r²SCAN+rVV10 run on Al4As2Se3 [Cc] finished: net magnetic moment μ = 0.00 Bohr magnetons per atom
r2SCAN meta-GGA run on Hf3Co7Ni2 [R-3m] finished: net magnetic moment μ = 0.73 Bohr magnetons per atom
r²SCAN+U run on Fe3GaO4F4 [Pm] finished: net magnetic moment μ = 0.42 Bohr magnetons per atom
HSE06 hybrid DFT run on Cd4BeSe5 [I-4] finished: net magnetic moment μ = 0.00 Bohr magnetons per atom
GGA-PBEsol run on YNpH4 [P4/mmm] finished: net magnetic moment μ = 0.67 Bohr magnetons per atom
GGA-PBEsol run on V3MnFe2C [Fd-3m] finished: net magnetic moment μ = 0.00 Bohr magnetons per atom
HISS run on neodymium dioxide (NdO2) [C2/m] finished: net magnetic moment μ = 1.00 Bohr magnetons per atom
r2SCAN meta-GGA run on Ag3Ni2O4 [P63/mmc] finished: net magnetic moment μ = 0.22 Bohr magnetons per atom
r2SCAN meta-GGA run on RbCuGaSb2O8 [Pm] finished: net magnetic moment μ = 0.00 Bohr magnetons per atom
r2SCAN meta-GGA run on K3AgPu2O9 [P-3m1] finished: net magnetic moment μ = 0.00 Bohr magnetons per atom
r2SCAN meta-GGA run on Rb3CaAs2O6 [P-3m1] finished: net magnetic moment μ = 0.08 Bohr magnetons per atom
r²SCAN+U+rVV10 run on CdMn3I8 [R-3m] finished: net magnetic moment μ = 0.00 Bohr magnetons per atom
TPSS run on TiFeIr6 [P-6m2] (remark: not the ground state) finished: net magnetic moment μ = 0.30 Bohr magnetons per atom
r²SCAN+U run on YbVO3 [P-1] finished: net magnetic moment μ = 0.20 Bohr magnetons per atom
RS-DDH run on GdOH [R-3m] finished: net magnetic moment μ = 2.33 Bohr magnetons per atom
r²SCAN+rVV10 run on Rb3Ac2US6 [C2/m] finished: net magnetic moment μ = 0.25 Bohr magnetons per atom
r²SCAN+rVV10 run on Eu2PBr [R-3m] finished: net magnetic moment μ = 3.50 Bohr magnetons per atom
r2SCAN meta-GGA run on Ti5CoZn4 [P4/mmm] finished: net magnetic moment μ = 0.15 Bohr magnetons per atom
r2SCAN meta-GGA run on EuMn2GeN [Cmcm] finished: net magnetic moment μ = 1.29 Bohr magnetons per atom
OFR2 run on orthorhombic copper germanate (remark: doubtful: the run may have ended in a false, metastable or unconverged electronic or spin state) finished: net magnetic moment μ = 0.00 Bohr magnetons per atom
optB86b-vdW+U run on NaTlFe2Te4 [C2] finished: net magnetic moment μ = 0.00 Bohr magnetons per atom
r2SCAN meta-GGA run on NiPt5Cu6 [Immm] finished: net magnetic moment μ = 0.09 Bohr magnetons per atom
r²SCAN+rVV10 run on Ag2TiS3 [P31m] finished: net magnetic moment μ = 0.00 Bohr magnetons per atom
r2SCAN meta-GGA run on neodymium iridate (Nd2Ir2O7) [R-3] (remark: 4f moments left out) finished: net magnetic moment μ = 0.00 Bohr magnetons per atom